* trigonal Ca6SO2Cl6 [P-31m, trigonal]: LDA hole eff. mass (directional harmonic avg.) 1.251 mₑ
* hexagonal BaAl2Ga2O7 [P63/m, hexagonal], at 1.5 GPa: RS-DDH calculated bandgap 7.11 eV
* Rh6PtZn [C2/m]: r²SCAN average Bader volume of Rh 14.2 Å^3, average Bader volume of Pt 15.7 Å^3, average Bader volume of Zn 10.3 Å^3
* orthorhombic La2Pd3 [Cmce, orthorhombic]: r²SCAN calculated bandgap 0.00 eV